Task: estimate the r²SCAN result for BaSrIn2Sn2 in P63/mmc.
Answer: permittivity at 633 nm (ε1) 11 and permittivity at 633 nm (ε2) 26

Task: estimate the r²SCAN result for barium nickel ruthenium phosphide (BaNiRuP2) in I-4m2.
Answer: permittivity at 633 nm (ε1) 0.23 and permittivity at 633 nm (ε2) 12

Q: What does r²SCAN give for Ca2Ir4PtB4 in Fmmm?
A: The permittivity at 633 nm (ε1) is 0.86 and the permittivity at 633 nm (ε2) is 23.

Task: estimate the r²SCAN result for In2AgCuPd2Zr2 in P-4m2.
Answer: permittivity at 633 nm (ε1) 0.20 and permittivity at 633 nm (ε2) 13

Q: What does r²SCAN give for intermetallic Ba2AgAu3Al4 in P-4m2?
A: The permittivity at 633 nm (ε1) is -8.9 and the permittivity at 633 nm (ε2) is 16.

Q: What does r²SCAN give for Sr2AuZn3Sn4 in P-4m2?
A: The permittivity at 633 nm (ε1) is 5.2 and the permittivity at 633 nm (ε2) is 22.

Task: estimate the r²SCAN result for Ga4Al2Sn in P-1.
Answer: permittivity at 633 nm (ε1) -52 and permittivity at 633 nm (ε2) 29

Q: What does r²SCAN give for LaCuGa2Al in I-4m2?
A: The permittivity at 633 nm (ε1) is 3.3 and the permittivity at 633 nm (ε2) is 21.